First-principles data

With r2SCAN, we obtain for BaRhAgGe in P4/nmm a calculated electronic band gap of 0.0 eV.